Formula, Space group, Case, experimental value, Theory, Result
zinc germanium dinitride, R-3m, biaxially strained by -3.6% in the (0001) plane, "unstrained ZnGeN2 (orthorhombic, Pna21): band gap 3.3 eV (direct)", PBE0@PBE, theoretical smallest direct gap 3.289 eV
Sn2Pd3NiTm2, Pn-3m, -, -, DFT-r2SCAN, energy of formation -0.81 eV/atom